Computed values

Task: estimate the PBEsol+DMFT result for MoIr (P4/mmm) (on the lattice of VIr).
Answer: largest screened d-shell local moment in the paramagnetic phase 0.044 μ_B, largest unscreened (instantaneous) d-shell local moment 1.736 μ_B and mass enhancement m*/m 1.073

Q: What does optB88-vdW give for Co4Pt (I4/m)?
A: The mean density of states in a window of roughly ±0.4 eV centred on EF is 1.225 states/eV per atom, the spin polarization near EF is -57.70 % and the highest spin magnetic moment among all atomic sites is 1.661 μ_B.

Q: What does r²SCAN give for tetragonal MnPd14Cu (#123)?
A: The normalized volume derivative of the magnetic moment, (V/M)(dM/dV) is 1.14 and the bulk modulus is 176 GPa.

Task: estimate the Boltzmann equation in r2SCAN result for monoclinic HfSi2O6 (#15).
Answer: coherence fraction κC/(κP + κC) at 300 K from r2SCAN BTE calculations 2.81 %, ratio of largest to smallest principal lattice thermal conductivity at 300 K from the phonon Boltzmann equation at the r²SCAN level 1.60, worst-direction phonon thermal conductivity kph at 300 K (Boltzmann transport, r2SCAN) 8.45 W/m-K, mean relative spectral width of the phonon modes at 300 K from Boltzmann transport theory at the r²SCAN level 1.11 % and mean phonon thermal conductivity at 300 K calculated with the r2SCAN functional 10.44 W/m-K

Q: What does HSE06 give for interstitial Mg in MgS (R3m) (remark: further charges may be stable)?
A: The (2+/+) level relative to the valence band maximum is 3.69 eV, the (2+/+) level's depth below the conduction band minimum is 0.84 eV, the (+/0) level relative to the valence band maximum is 3.95 eV and the (+/0) level's depth below the conduction band minimum is 0.58 eV.

Task: estimate the r2SCAN+rVV10 shifted to the HSE06 gap result for C11H8BrN3O (P-1).
Answer: refractive index at 589 nm in a direction 21° from the a axis 1.56, n (λ = 589 nm, E at 35° to c) 2.05 and refractive index n at 41° from [010] (λ = 589 nm) 2.17

Task: estimate the MACE-MPA-0 (machine-learned potential) result for tetragonal Ti2TaAl (#123).
Answer: bulk modulus K 128 GPa

Q: What does r²SCAN give for a (100)-oriented monoclinic GdPd3As2 surface (#12)?
A: The surface energy per unit area is 1.04 J/m2.

Q: What does r2SCAN+rVV10 give for triclinic C8H8Cu2Mo4N4O13 (#2)?
A: The mh* along b is 23 m_0.

Task: estimate the r²SCAN result for Fe11Si (Cmmm) (at 6 GPa).
Answer: lattice constant a 3.987 Å, cell length b 11.99 Å, unit-cell parameter c 5.616 Å, ρ 7.946 g/cm³, nearest-neighbor distance averaged over all atoms 2.432 Å and minimum first-shell distance around Fe 2.426 Å

Q: What does r²SCAN give for rhombohedral CaPd(BO3)2 (#148) (at 600 K)?
A: The median speed of heat-carrying phonons along the highest-κ direction is 3.2 km s⁻¹ and the τ_median of heat carriers along the axis of largest κ is 5.1 ps.

Task: estimate the r2SCAN+rVV10 with HSE06 band edges result for Cmcm La3TaO7 (110) on a R-3m YOF (0001) substrate.
Answer: valence band offset Ev(film) − Ev(substrate) 1.47 eV and conduction band offset Ec(film) − Ec(substrate) -0.26 eV